DFT results

r²SCAN predicts that Ruddlesden-Popper Ca4Ti3O10 (0 1 0) has a surface energy of 1.06 J/m2.

HSE06 predicts that lead diselenide (1 1 0) in Pa-3 (Se termination above Pb (out of Pb2Se2) and Se, from the bulk band edges) has a surface ionization energy of 4.54 eV.